Calculated properties

formula; space group; system; functional; remark; result; measured
Ti6IrCo; I4/mmm; +4.5% shear strain between [110] and [001]; PBEsol+DMFT; -; Sommerfeld coefficient γ 36.168 mJ/(mol K²); -
Ba2Al2Ge3; C2/m; -; r2SCAN; -; "E_above_hull 43 meV atom⁻¹; cohesive energy 3.80 eV atom⁻¹; D(EF) 0.39 per eV per atom; unenhanced Sommerfeld coefficient γ 6.37 mJ/(mol K²); mass density 4.69 g cm⁻³"; -
GdCrO4; I4122; -; r²SCAN+U; -; "vibrational contribution to the entropy at 50 K 8.4 J/(mol K); vibrational contribution to the entropy at 100 K 33.6 J/(mol K); vibrational contribution to the entropy at 200 K 84.6 J/(mol K); vibrational contribution to the entropy at 298 K 126.0 J/(mol K); vibrational contribution to the entropy at 600 K 214.8 J/(mol K); vibrational contribution to the entropy at 1000 K 286.8 J/(mol K)"; -
Hf2Zr2CN3; Pmmm; -; PBEsol; -; "lowest zone-center optical phonon frequency (negative if imaginary) 105.0 cm⁻¹; mean linear expansion coefficient α at 300 K 5.923 10⁻⁶/K; average Grüneisen parameter at 300 K 1.751; heat capacity at constant pressure (300 K) 157.84 J/(mol K); standard entropy at 298.15 K 157.68 J/(mol K)"; -
CaMg3Au4; P4/mmm; -; r2SCAN; -; "E_above_hull 38 meV atom⁻¹; cohesive energy 3.25 eV atom⁻¹; D(EF) 0.31 per eV per atom; unenhanced Sommerfeld coefficient γ 5.76 mJ/(mol K²); mass density 9.79 g cm⁻³; DFT+SOC formation energy -0.637 eV atom⁻¹"; -
La12MgIn3; P4/mmm; -; r2SCAN; -; "E_above_hull 16 meV atom⁻¹; cohesive energy 3.80 eV atom⁻¹; D(EF) 1.19 per eV per atom; unenhanced Sommerfeld coefficient γ 45.0 mJ/(mol K²); mass density 6.40 g cm⁻³"; -
WPd2; Immm; -; r2SCAN; -; "E_above_hull 43 meV atom⁻¹; cohesive energy 5.43 eV atom⁻¹; D(EF) 0.55 per eV per atom; unenhanced Sommerfeld coefficient γ 3.87 mJ/(mol K²); mass density 14.81 g cm⁻³; DFT+SOC formation energy -0.025 eV atom⁻¹"; -
MnFe3B4; Pmm2; -; PBEsol+DMFT; -; Sommerfeld coefficient γ 107.60 mJ/(mol K²); -
Fe3Ni; P2/m; -; r2SCAN; -; "E_above_hull 28 meV atom⁻¹; cohesive energy 4.70 eV atom⁻¹; D(EF) 0.59 per eV per atom; unenhanced Sommerfeld coefficient γ 5.56 mJ/(mol K²); mass density 8.16 g cm⁻³"; -
Ti6PdAg; Pm-3; -; r2SCAN; -; "lowest zone-center optical phonon frequency (negative if imaginary) 129.5 cm⁻¹; mean linear expansion coefficient α at 300 K 9.755 10⁻⁶/K; average Grüneisen parameter at 300 K 1.639; heat capacity at constant pressure (300 K) 196.32 J/(mol K); standard entropy at 298.15 K 254.88 J/(mol K)"; -
amorphous Si80Al20 oxynitride with 80% N; -; -; r²SCAN+rVV10; a learned potential made the glass; "vibrational contribution to the entropy at 300 K 1.30 k_B per atom; zero point energy EZP 108 meV atom⁻¹"; -
Mg2Pd5Zn; Pbam; -; r2SCAN; -; "E_above_hull 0.0 meV atom⁻¹; cohesive energy 3.79 eV atom⁻¹; D(EF) 0.26 per eV per atom; unenhanced Sommerfeld coefficient γ 4.88 mJ/(mol K²); mass density 8.99 g cm⁻³"; -
Gd3NbO7; Pnma; -; r2SCAN; -; "vibrational contribution to the entropy at 50 K 22 J/(mol K); vibrational contribution to the entropy at 100 K 72 J/(mol K); vibrational contribution to the entropy at 200 K 169 J/(mol K); vibrational contribution to the entropy at 298 K 251 J/(mol K); vibrational contribution to the entropy at 600 K 420 J/(mol K); vibrational contribution to the entropy at 1000 K 556 J/(mol K)"; -
Sc3VC4; Immm; -; r2SCAN; -; "E_above_hull 54 meV atom⁻¹; D(EF) 0.33 per eV per atom; unenhanced Sommerfeld coefficient γ 6.16 mJ/(mol K²); mass density 4.16 g cm⁻³"; -
NiRu2Al3; Cmmm; -; r2SCAN; -; "E_above_hull 0.0 meV atom⁻¹; cohesive energy 5.45 eV atom⁻¹; D(EF) 0.22 per eV per atom; unenhanced Sommerfeld coefficient γ 3.12 mJ/(mol K²); mass density 7.40 g cm⁻³"; -
GaAlSb2; P2/m; -; PBEsol; -; "lowest zone-center optical phonon frequency (negative if imaginary) 35.88 cm⁻¹; mean linear expansion coefficient α at 300 K 5.513 10⁻⁶/K; average Grüneisen parameter at 300 K 0.628; heat capacity at constant pressure (300 K) 93.72 J/(mol K); standard entropy at 298.15 K 146.48 J/(mol K)"; -
Zr4HfTaMo2C8; C2/m; biaxially strained by -2% in the (001) plane; PBEsol+DMFT; -; Sommerfeld coefficient γ 12.94 mJ/(mol K²); -
Ti2WPt3; P3m1; -; PBEsol+DMFT; -; Sommerfeld coefficient γ 22.470 mJ/(mol K²); -
SrTiNiAs2; I-4m2; -; PBEsol+DMFT; -; Sommerfeld coefficient γ 1.200 mJ/(mol K²); -
Cr3Rh2N; P4132; -; r2SCAN; -; "E_above_hull 155 meV atom⁻¹; cohesive energy 4.59 eV atom⁻¹; D(EF) 0.83 per eV per atom; unenhanced Sommerfeld coefficient γ 11.76 mJ/(mol K²); mass density 8.53 g cm⁻³"; -
Ti4GaC3; P63/mmc; -; PBEsol+DMFT at 600 K with a fixed double counting; -; "magnetic-ion PDOS normalized to the total DOS at the poorer DMFT gap edge (0 when the gap is absent or determined by a wide band) 0.00 %; electronic heat capacity coefficient by DMFT 4.88 mJ/(mol K²)"; -
V5Ir2Pt4; Pbam; -; r2SCAN; -; "E_above_hull 54 meV atom⁻¹; cohesive energy 6.08 eV atom⁻¹; D(EF) 0.65 per eV per atom; unenhanced Sommerfeld coefficient γ 16.8 mJ/(mol K²); mass density 14.93 g cm⁻³; DFT+SOC formation energy -0.589 eV atom⁻¹"; -
SrYIn2; P4/mmm; -; r2SCAN; -; "E_above_hull 73 meV atom⁻¹; cohesive energy 3.20 eV atom⁻¹; D(EF) 0.55 per eV per atom; unenhanced Sommerfeld coefficient γ 5.16 mJ/(mol K²); mass density 5.73 g cm⁻³"; -
PbMo6Se8 Chevrel phase; -; -; r2SCAN; -; "E_above_hull 1 meV atom⁻¹; cohesive energy 4.40 eV atom⁻¹; D(EF) 0.47 per eV per atom; unenhanced Sommerfeld coefficient γ 16.7 mJ/(mol K²); mass density 7.25 g cm⁻³; DFT+SOC formation energy -0.597 eV atom⁻¹"; "Sommerfeld coefficient 28.1 mJ/(mol K²) (Chevrel phase); Pb0.5Mo3Se4 (alloy, rhombohedral, R-3): density 7.42 g/cm³ (directly measured density)"
BaMgCuGa; R3m; -; r2SCAN; -; "E_above_hull 98 meV atom⁻¹; cohesive energy 2.83 eV atom⁻¹; D(EF) 0.46 per eV per atom; unenhanced Sommerfeld coefficient γ 4.36 mJ/(mol K²); mass density 4.61 g cm⁻³"; -
CePd2Sn2; P21/m; -; r2SCAN; -; "E_above_hull 0.0 meV atom⁻¹; cohesive energy 4.54 eV atom⁻¹; D(EF) 0.57 per eV per atom; unenhanced Sommerfeld coefficient γ 6.75 mJ/(mol K²); mass density 8.72 g cm⁻³; DFT+SOC formation energy -0.797 eV atom⁻¹"; -
Ti2IrPdCu2Al2; P-4m2; -; r2SCAN; -; "E_above_hull 25 meV atom⁻¹; cohesive energy 5.09 eV atom⁻¹; D(EF) 0.57 per eV per atom; unenhanced Sommerfeld coefficient γ 10.64 mJ/(mol K²); mass density 8.49 g cm⁻³; DFT+SOC formation energy -0.643 eV atom⁻¹"; -
sperrylite (PtAs2); -; -; r2SCAN; -; "heat capacity Cv at 50 K 14.7 J/(mol K); heat capacity Cv at 100 K 41.4 J/(mol K); heat capacity Cv at 200 K 63.0 J/(mol K); heat capacity Cv at 298 K 69.0 J/(mol K); heat capacity Cv at 600 K 73.5 J/(mol K); heat capacity Cv at 1000 K 74.4 J/(mol K)"; -
CePdIn; P-62m; -; r2SCAN; -; "E_above_hull 0.0 meV atom⁻¹; cohesive energy 4.33 eV atom⁻¹; D(EF) 1.13 per eV per atom; unenhanced Sommerfeld coefficient γ 7.95 mJ/(mol K²); mass density 8.54 g cm⁻³"; Sommerfeld coefficient 330 mJ/(mol K²), density 8.605 g/cm³ (Fe2P type)
Ti3Ge; Pm-3m; -; PBEsol+DMFT; -; Sommerfeld coefficient γ 14.460 mJ/(mol K²); -
Ag2CdSnSe2S2; C2; -; r²SCAN+rVV10; -; "vibrational contribution to the entropy at 50 K 77.6 J/(mol K); vibrational contribution to the entropy at 100 K 154.4 J/(mol K); vibrational contribution to the entropy at 200 K 264.8 J/(mol K); vibrational contribution to the entropy at 298 K 338.4 J/(mol K); vibrational contribution to the entropy at 600 K 473.6 J/(mol K); vibrational contribution to the entropy at 1000 K 574.4 J/(mol K)"; -
Ca2GaAlO5; Ima2; -; r2SCAN; -; "vibrational contribution to the entropy at 50 K 6.3 J/(mol K); vibrational contribution to the entropy at 100 K 30.6 J/(mol K); vibrational contribution to the entropy at 200 K 97.2 J/(mol K); vibrational contribution to the entropy at 298 K 157.5 J/(mol K); vibrational contribution to the entropy at 600 K 291.6 J/(mol K); vibrational contribution to the entropy at 1000 K 400.5 J/(mol K)"; -